According to r²SCAN+rVV10, LiTaO2F2 (space group I-4m2) has a magnetic moment of 0.00 μB/formula unit.
At the r2SCAN level, Fe₃NiPbSb₁₂ (space group R3̄, #148) shows a magnetic moment per formula unit of 0.00 μB.
According to r2SCAN, ScHf₄Ir₃Pt₂Sn₂Bi₂Te (space group Cm, #8) has a net moment of 0.00 μB/formula unit.
According to vdW-DF-cx, BaMnSnSb (space group Cmcm, #63) (remark: another spin order may be lower) has a magnetic moment of 3.84 μB per formula unit.
At the PBEsol level, FeRuAg2O8 (space group I-4) (remark: another spin order may be lower) shows a net magnetic moment of 1.40 μB/formula unit.
According to HSE06, MgAl₂SiO₆ (space group R3, #146) has a M_tot of 0.00 μB per formula unit.
According to r2SCAN, NbVMo₂B₄ (space group Amm2, #38) has a magnetic moment of 0.00 μB per formula unit.
According to r2SCAN, VCr14Mn (space group Cmmm) has a total magnetic moment of 0.10 μB per formula unit.